{"compound": "rhombohedral Al4Zr2C5 (aluminum zirconium carbide)", "space_group": "R-3m, #166", "method": "PET-MAD-S 1.6 (machine-learned potential)", "unit cell volume (hexagonal axes, Z = 3) [Å³]": 397.9}
{"compound": "tetragonal WNi2Si2 (tungsten nickel silicide)", "space_group": "I4/mmm, #139", "method": "PBEsol", "unit cell volume (10 atoms) [Å³]": 122.1}
{"compound": "AlB2-type HfB2", "space_group": "P6/mmm", "method": "PBEsol", "unit cell volume (3 atoms) [Å³]": 29.28}
{"compound": "Nb2MoNi", "space_group": "Fm-3m", "method": "r2SCAN", "unit cell volume (Z = 4) [Å³]": 250.0}